Calculated properties

Task: estimate the DFT (PBEsol) result for ordered Mg0.5Cd0.25Zn0.25O (No. 6) (uniaxial strain ε = -0.8% along [100]).
Answer: longest center-to-vertex distance in the Mg coordination polyhedron 2.023 angstrom and average lateral strain 0.278 %